First-principles data

At the HSE (33% exact exchange) defect energies in mass action level, SnS:Na (N_Na = 10^18.75 cm⁻³, T_growth = 350 °C, anion share = 1) shows a common logarithm of the number of holes per cubic centimeter of 18.78, a log10 of the compensating charge concentration in cm⁻³ of 12.6 and a dopant supersaturation of -0.124 eV. According to r²SCAN, Ba₃PbTb₈Pd₄O₂₀ (I4) (nonmagnetic calculation) has a D_calc of 8.70 g cm⁻³. According to GGA-PBE, LiCrF₄ (lithium chromium fluoride) (I4₁md) has a D_calc of 3.42 g cm⁻³, a decomposition energy (negative if stable) of -1 meV per atom and an E_coh of 4.49 eV per atom. At the Stillinger-Weber (force field) level, HgCd3S3Se (P3m1) shows a min. optical phonon freq. at Γ (imag. as negative) of 48.23 cm⁻¹. At the HSE level, Al(SO₄)F (C2/c) shows a theoretical minimum direct band gap of 8.40 eV and a D_calc of 3.05 g cm⁻³. At the r²SCAN level, PtSbS (Pmn21) shows a hyperbolic bandwidth of 0.00 eV, a C*_ab of 6, a CIELAB L* of 68, an a* (CIE 1976 L*a*b*) of -2, a b* component in CIE L*a*b* color space of -6 and a minimum plasma energy over polarizations of 3.52 eV. At the r²SCAN level, LiPtTe (lithium platinum telluride) (P6₃mc) shows a D_calc of 9.35 g cm⁻³, an E_coh of 3.78 eV per atom and a DOS at the Fermi level of 0.517 per eV per atom. According to r²SCAN, Cs₂Zn₃N₂S (C2) has a formation enthalpy of -0.37 eV per atom. At the r²SCAN level, Mn₃Co₂IrGe₆ (manganese cobalt iridium germanide) (Cmmm) shows a theoretical bandgap of 0.00 eV. At the r2SCAN+rVV10 level, KFe2F6 (P-31m) shows a theoretical bandgap of 0.00 eV. At the GGA-PBEsol level, HfZrTiN3 (I4mm) shows an electronic DOS in a window of about ±0.2 eV centered on the Fermi energy of 0.342 states/eV per atom, a G_VRH of 167.6 GPa, a Young's modulus (Voigt–Reuss–Hill average) of 417.5 GPa, a c11 of 504.0 GPa, a c12 of 222.4 GPa and a c13 of 114.7 GPa. According to r2SCAN, WS₂:Nb (N_Nb = 10^20.3 cm⁻³, T_growth = 1100 °C, anion share = 1) (remark: in holes, at the solubility limit) has a base-10 logarithm of the doping limit per cm³ of 20.70. According to r2SCAN+rVV10, Bi₂(PO₄)Cl₃ (P2₁/m) has a formation enthalpy of -1.71 eV per atom. At the r²SCAN level, BaIr2B2H (I4mm) shows a formation enthalpy of -0.60 eV per atom. According to r²SCAN, Li₁₂C₂O₅ (Pmmm) has a formation enthalpy of -1.49 eV per atom. At the r2SCAN+rVV10 level, Tl₂PbTe₂ (thallium lead telluride) (R3̄m) shows a cell volume per atom of 36.0 Å³ per atom.